DFT-PBEsol run on tetragonal TaNb₂N₄ (I4/mmm, No. 139) finished: calculated band gap Eg = 0.0 eV
DFT-r2SCAN run on cubic K₃SeO₄H (P-43m, No. 215) (remark: doubtful: two programs disagree under PBEsol) finished: average electron effective mass = 1.69 m0
r2SCAN+rVV10 run on Pd(001)/MoO₃(100) interface finished: interfacial distance = 1.80 angstrom
DFT-HSE06 run on tetragonal KNaSeO₄ (I-4, No. 82) finished: calculated minimum vertical gap between the valence and conduction bands = 5.90 eV, calculated E_gap with SO coupling = 5.87 eV
DFT-PBEsol run on orthorhombic Ti₃MoCo₂Si₃ (Amm2, No. 38) finished: average DOS within approximately ±0.2 eV of the Fermi level = 0.566 states/eV per atom
r2SCAN+rVV10 with HSE06 band edges run on Fm-3m Co₂MnSi(111)/P-3m1 Ho₂O₂Se(0001) stack (remark: this method failed a lab check: a barrier's change between two metals on one substrate; 4f levels left out) finished: electron injection barrier = 1.15 eV, hole injection barrier = 1.82 eV
r2SCAN shifted to the HSE06 gap run on RbNiH3 (P63/mmc) finished: long-wavelength limit of the optical refractive index n∞ = 2.10, high-frequency dielectric constant = 4.42, n at 589 nm = 2.35, long-wavelength refractive-index anisotropy = 0.887, Δn(589 nm) = 1.355, optical absorption edge at 1 μm⁻¹ (direct transitions only) = 2.93 eV
DFT-r2SCAN run on cubic Mg₂RhPd (Fm-3m, No. 225) (remark: metallic, and in good metals electrons carry most of the heat) finished: bulk-to-shear modulus ratio = 1.90, speed of sound (longitudinal) = 5.32 km/s, transverse sound velocity = 2.96 km/s, mean acoustic wave velocity = 3.29 km/s, Debye temperature (ΘD) = 397 K, glass limit of κ_lat = 1.0 W m-1 K-1
DFT-r2SCAN run on trigonal Ba₂H₃I (P-3m1, No. 164) finished: mean on-site force constant Φii of Ba = 75 N/m, mean on-site force constant Φii of H = 32 N/m, mean on-site force constant Φii of I = 36 N/m
DFT-PBEsol run on NbV6Mo2 (C2/m) finished: average DOS within approximately ±0.2 eV of the Fermi level = 1.259 states/eV per atom, Voigt–Reuss–Hill shear modulus = 54.05 GPa, E_Hill = 149.3 GPa, polycrystalline Poisson's ratio ν (Hill average) = 0.381, polycrystalline longitudinal elastic wave velocity vl = 6.009 km/s, polycrystalline transverse sound velocity = 2.634 km/s
SG4 run on HfZr₂S₃Se₃, 2D sheet finished: ionization energy = 5.6 eV
r2SCAN + spin-orbit coupling run on rhombohedral La₆CrO₁₂ (R-3, No. 148), holes (remark: The undoped crystal's own electrons and holes change the coefficient by 10 μV/K or more up to 10¹⁹ per cm³ at 900 K, and the second set's often at heavier doping and lower temperature too. Those values hang on the gap, and on giving electrons and holes the same relaxation time. r2SCAN usually makes a gap too narrow. HSE06 gives these bands a gap of 2.03 eV; The holes are so heavy that they may hop rather than move in bands, which the calculation assumes) finished: Seebeck coefficient at 300 K and a carrier concentration of 1e+18 cm⁻³ = 766 uV/K, Seebeck coefficient at 300 K and a carrier concentration of 1e+19 cm⁻³ = 568 uV/K, Seebeck coefficient at 300 K and a carrier concentration of 1e+20 cm⁻³ = 370 uV/K, Seebeck coefficient at 300 K and a carrier concentration of 1e+21 cm⁻³ = 179 uV/K
PET-OMat-S (machine-learned potential) run on cubic KBaP (F-43m, No. 216) finished: volume per atom = 38 Å3/atom
Boltzmann equation in r2SCAN run on rhombohedral Mn₃TeO₆ (R-3, No. 148) (remark: without scattering by spins) finished: lattice thermal conductivity anisotropy ratio κ_max/κ_min at 300 K (BTE, r2SCAN) = 1.19, worst-direction phonon thermal conductivity kph at 300 K (Boltzmann transport, r2SCAN) = 2.99 W m-1 K-1, average κL (r2SCAN, 300 K) = 3.38 W m-1 K-1
r2SCAN+rVV10 run on tetragonal Ca₅Bi₃O (I4/mcm, No. 140), (001) slab, outermost layer 2 Ca, subsurface BiO and, on the other side, outermost layer CaBi₂, subsurface 2 Ca finished: mean E_surf = 1.02 J/m2, tensile surface stress averaged over both faces and all in-plane directions = 0.7 N/m
r2SCAN+rVV10 and HSE06 run on tetragonal C₈H₂₄FeGe₄N₂S₁₀ (I-4, No. 82) finished: high-frequency dielectric constant = 3.81, real part of the refractive index = 1.95, optical anisotropy Δn = 0.029, optical reflectivity at photon energies below Eg = 0.104, electronic polarizability αe = 71.8 Å³ per formula unit, ωLO,max = 3176 cm-1